Simulation summary

Q: What does r2SCAN with HSE06 band edges give for La on Ca's site in Ca5Si2N6 (C2/m) (site 4g at 0 0.19 0, in the growth that favours it most) (remark: further charges may be stable)?
A: The formation energy with Fermi level in mid gap is -0.07 eV.

Task: estimate the r2SCAN+rVV10 result for Sb2TeS2 (C2/m).
Answer: electron density of states mass 1.0 m_e, effective density of conduction states at 300 K 2.6e+19 per cm³, distance to the next conduction band 0.64 eV, hole mass 0.77 m_e, hole density of states mass 3.3 m_e and effective density of valence states at 300 K 1.5e+20 per cm³